vdW-DF3-opt2 predicts that a neutral Sn-on-Pb antisite (site 2 of 5) in Pb5SnS3Se3 (Pm) (24-atom cell, from the pure elements) (remark: doubtful: it includes the strain energy of another functional's geometry) has a formation energy of 0.28 eV.